MgCdSSe [P6_3mc, #186] / HSE06 / ρ 3.985 g/cm3 / average nearest-neighbour interatomic distance 2.536 Å / unit-cell edge length a 4.172 Å / cell length c 13.70 Å / average distance from the Mg site to its 4 nearest neighbors 2.526 Å
La2AgZn3In4 [P-4m2, #115] / r2SCAN / ρ 7.43 g/cm3
glassy Zr–Al–Ti–O (26.2 at.% Zr, 4.1 at.% Al, 3.7 at.% Ti and 66 at.% O) / r2SCAN+rVV10 (remark: a learned potential made the glass) / mass density 5.064 g/cm3 / tensile modulus 138.513 GPa / average cation coordination number 6.133 / average bond length 2.084 Å / formation energy per atom (E_form) -3.567 eV/atom
Zr2Ni3Al5 [R3m, #160] / r2SCAN / ρ 5.59 g/cm3 / energy above the lowest-energy combination of other phases 44 meV per atom / E_coh 4.96 eV/atom / density of states at the Fermi level 0.44 per eV per atom
CaTi6C3O6 [P-31m, #162] / r2SCAN / ρ 4.07 g/cm3 / energy above the lowest-energy combination of other phases 46 meV per atom / E_coh 6.80 eV/atom / density of states at the Fermi level 0.22 per eV per atom
Fe3Pt4Ga [Pmmm] / r2SCAN / ρ 14.96 g/cm3 / energy above the lowest-energy combination of other phases 31 meV per atom / E_coh 5.33 eV/atom / density of states at the Fermi level 0.46 per eV per atom
Ti3GeN [Cmcm, #63] / r2SCAN / ρ 5.72 g/cm3 / energy above the lowest-energy combination of other phases -36 meV per atom / E_coh 5.81 eV/atom / density of states at the Fermi level 0.47 per eV per atom
glassy In–Zn–Ge–O (25.8 at.% In, 12.1 at.% Zn, 3.8 at.% Ge and 58.3 at.% O) / r2SCAN+rVV10 (remark: a learned potential made the glass) / mass density 6.385 g/cm3 / tensile modulus 103.863 GPa / average cation coordination number 5.143 / average bond length 2.091 Å / formation energy per atom (E_form) -1.723 eV/atom
glassy Hf–Ge–Si–O (19.3 at.% Hf, 10 at.% Ge, 4 at.% Si and 66.7 at.% O) / r2SCAN+rVV10 (remark: a learned potential made the glass) / mass density 6.76 g/cm3
natisite-type Li2TiGeO5 / r2SCAN+U / ρ 3.68 g/cm3 / energy above the lowest-energy combination of other phases 5 meV per atom
Ba2Pt4Ga3Sb [P-4m2, #115] / r2SCAN / ρ 10.6 g/cm3
CuAgAsP3 [P21/c] / r2SCAN+rVV10 / ρ 5.18 g/cm3 / energy above the lowest-energy combination of other phases 55 meV per atom / E_coh 3.55 eV/atom
TaPt2Al2Ge [I4/mmm, #139] / r2SCAN / ρ 12.66 g/cm3 / average nearest-neighbour interatomic distance 2.704 Å / unit-cell edge length a 4.019 Å / cell length c 22.66 Å / average distance from the Pt site to its 8 nearest neighbors 2.707 Å
Mn8Rh7Cu [Pm-3m, #221] / r2SCAN+rVV10 / ρ 9.28 g/cm3 / energy above the lowest-energy combination of other phases -11 meV per atom / E_coh 4.93 eV/atom / density of states at the Fermi level 0.48 per eV per atom
ZnIn2SnN4 [I-42m, #121] / r2SCAN / ρ 6.71 g/cm3 / energy above the lowest-energy combination of other phases 20 meV per atom / E_coh 3.66 eV/atom
glassy Ta–Hf–Y–Ti–O (11.1 at.% Ta, 9.5 at.% Hf, 7.9 at.% Y, 4.3 at.% Ti and 67.2 at.% O) / r2SCAN+rVV10 (remark: a learned potential made the glass) / mass density 7.367 g/cm3 / tensile modulus 117.113 GPa / average cation coordination number 6.290 / average bond length 2.106 Å / formation energy per atom (E_form) -3.469 eV/atom
UV2O6 [P-31m, #162] / r2SCAN+U / ρ 7.04 g/cm3
GaP [P42/mnm] / r2SCAN / ρ 3.913 g/cm3 / average nearest-neighbour interatomic distance 2.342 Å / unit-cell edge length a 6.655 Å / cell length c 3.859 Å / average bond length from Ga to its 4 closest atoms 2.366 Å; vs experiment: GaP (cubic -43m, F-43m): density = 4130 kg/m³
Rh2InTe [P2_1/c, #14] / r2SCAN+rVV10 / ρ 10.00 g/cm3 / energy above the lowest-energy combination of other phases 51 meV per atom / E_coh 4.62 eV/atom / density of states at the Fermi level 0.30 per eV per atom
amorphous Hf64Zr27Si9 oxide / r2SCAN+rVV10 (remark: a learned potential made the glass) / mass density 7.900 g/cm3 / tensile modulus 135.108 GPa / average cation coordination number 6.305 / average bond length 2.086 Å / formation energy per atom (E_form) -3.637 eV/atom
Au2SbSe3 [P-3m1, #164] / r2SCAN+rVV10 / ρ 9.68 g/cm3 / energy above the lowest-energy combination of other phases 247 meV per atom / E_coh 3.01 eV/atom / density of states at the Fermi level 0.52 per eV per atom
CuRu2O6 [P321, #150] / r2SCAN / ρ 6.68 g/cm3 / energy above the lowest-energy combination of other phases 23 meV per atom / E_coh 4.70 eV/atom / density of states at the Fermi level 0.22 per eV per atom
WIr4Ag3 [I4/mmm, #139] / r2SCAN / ρ 17.20 g/cm3 / average nearest-neighbour interatomic distance 2.725 Å / unit-cell edge length a 3.979 Å / cell length c 15.57 Å / average distance from the Ir site to its 12 nearest neighbors 2.794 Å
Ba2HfTiS6 [R-3m] / r2SCAN / ρ 4.77 g/cm3
BaCaMg4N4 [P-3m1, #164] / r2SCAN / ρ 3.83 g/cm3 / energy above the lowest-energy combination of other phases 48 meV per atom / E_coh 3.87 eV/atom
amorphous Ta27Te73 oxide / r2SCAN+rVV10 (remark: a learned potential made the glass) / mass density 6.10 g/cm3
Sc4Ga2O [I4/mmm] / r2SCAN / ρ 4.31 g/cm3 / energy above the lowest-energy combination of other phases 41 meV per atom / E_coh 4.86 eV/atom / density of states at the Fermi level 0.21 per eV per atom
Sc3Al5 [Cmcm, #63] / r2SCAN / ρ 3.00 g/cm3
1T-ZrS2 [P-3m1] / r2SCAN+D4 / ρ 3.70 g/cm3 / energy above the lowest-energy combination of other phases -57 meV per atom; vs experiment: density = 3.87 g/cm³ (hexagonal)
Fe3Ni2 [P4/mmm, #123] / r2SCAN / ρ 8.38 g/cm3 / energy above the lowest-energy combination of other phases 19 meV per atom / E_coh 4.72 eV/atom / density of states at the Fermi level 0.67 per eV per atom
Hf3Al4C6 [R-3m, #166] / r2SCAN / ρ 7.68 g/cm3 / energy above the lowest-energy combination of other phases 20 meV per atom / E_coh 6.70 eV/atom / density of states at the Fermi level 0.14 per eV per atom
K2Hg2NiBr8 [P-1] / r2SCAN+U+rVV10 / ρ 5.03 g/cm3